DFT results

Q: What does r²SCAN give for NaLiCa2AsP in Pm (2/2 SL)?
A: The average distance from Na to its 4 nearest neighbors is 2.949 Å and the average distance from Li to its 4 nearest neighbors is 2.860 Å.

Q: What does HSE06 give for NaCuZrSeS2 in Cmcm?
A: The calculated band gap is 1.10 eV.

Task: estimate the r2SCAN+rVV10 result for Sr4As2O (110) grown on Mg3Sb2 (10-11).
Answer: separation work 1.12 J/m², smallest cross-interface atomic separation 2.00 Å and interface dipole potential step ΔV -2.11 eV

Task: estimate the r2SCAN+U result for Ba2FeAs2O6 in C2/m (temperature: 300 K).
Answer: cutoff frequency for 50% of the phonon heat transport in 100 nm grains 44 cm^-1 and cutoff frequency for 90% of the phonon heat transport in 100 nm grains 162 cm^-1